Simulation summary

* La3Ir2Pd2Sn4 [Immm, no. 71]: r²SCAN ρλ figure of merit along the worst transport axis 33.5 ×10⁻¹⁶ Ω m²
* CaTiIr2 [P4/mmm, no. 123]: r²SCAN ρλ figure of merit along the worst transport axis 15.5 ×10⁻¹⁶ Ω m²
* VPd6Cu5 [Cmmm, no. 65]: r²SCAN ρλ figure of merit along the worst transport axis 22.8 ×10⁻¹⁶ Ω m²
* LaMgRhGe2 [I-4m2, no. 119]: r²SCAN ρλ figure of merit along the worst transport axis 22.5 ×10⁻¹⁶ Ω m²
* YMg8Zn4 [I4/mmm, no. 139]: r²SCAN ρλ figure of merit along the worst transport axis 21.7 ×10⁻¹⁶ Ω m²
* La2Ru3Ge5 [Ibam, no. 72]: r²SCAN ρλ figure of merit along the worst transport axis 134 ×10⁻¹⁶ Ω m²
* Fe2Co3 [R-3m, no. 166]: r²SCAN ρλ figure of merit along the worst transport axis 8.30 ×10⁻¹⁶ Ω m², spin polarization of the current 64 %
* CaSi2 [P63mc, no. 186]: r²SCAN ρλ figure of merit along the worst transport axis 74.2 ×10⁻¹⁶ Ω m²
* VNi5Al4 [P4/mmm, no. 123]: r²SCAN ρλ figure of merit along the worst transport axis 15.9 ×10⁻¹⁶ Ω m²
* BaNiNpSe3 [Cmcm, no. 63]: r²SCAN+rVV10 ρλ figure of merit along the worst transport axis 237 ×10⁻¹⁶ Ω m², spin polarization of the current 100 %
* Y4ZrRh3 [I4/mcm, no. 140]: r²SCAN ρλ figure of merit along the worst transport axis 26.8 ×10⁻¹⁶ Ω m², spin polarization of the current 9 %
* K2Pd3PaS6 [Fmmm, no. 69]: r²SCAN ρλ figure of merit along the worst transport axis 440 ×10⁻¹⁶ Ω m²
* BaAg2BiS4 [I-42m, no. 121]: r²SCAN+rVV10 ρλ figure of merit along the worst transport axis 458 ×10⁻¹⁶ Ω m²
* Ag6ZnGa8 [R-3, no. 148]: r²SCAN ρλ figure of merit along the worst transport axis 21.0 ×10⁻¹⁶ Ω m²
* La4As3Te [Pmmm, no. 47]: r²SCAN+rVV10 ρλ figure of merit along the worst transport axis 36.1 ×10⁻¹⁶ Ω m²
* MnGa2AsO8 [Cmmm, no. 65]: r²SCAN+U ρλ figure of merit along the worst transport axis 51.1 ×10⁻¹⁶ Ω m², spin polarization of the current 34 %
* PdAg2Ga8 [C2/m, no. 12]: r²SCAN ρλ figure of merit along the worst transport axis 18.0 ×10⁻¹⁶ Ω m²
* Pt2O2F3 [C2/c, no. 15]: r²SCAN ρλ figure of merit along the worst transport axis 452 ×10⁻¹⁶ Ω m²
* Nb3VS6 [P6322, no. 182]: r²SCAN ρλ figure of merit along the worst transport axis 870 ×10⁻¹⁶ Ω m²
* BaZnSi [Pmmm, no. 47]: r²SCAN ρλ figure of merit along the worst transport axis 59.5 ×10⁻¹⁶ Ω m²
* TiW3Fe8 [P3m1, no. 156]: r²SCAN ρλ figure of merit along the worst transport axis 24.7 ×10⁻¹⁶ Ω m², spin polarization of the current -35 %
* TaNb3Ir4 [Pmma, no. 51]: r²SCAN ρλ figure of merit along the worst transport axis 10.6 ×10⁻¹⁶ Ω m²
* UReC2 [Pnma]: r²SCAN ρλ figure of merit along the worst transport axis 37.5 ×10⁻¹⁶ Ω m², spin polarization of the current 4 %
* Ni5Te4 [I4/m, no. 87]: r²SCAN ρλ figure of merit along the worst transport axis 19.4 ×10⁻¹⁶ Ω m²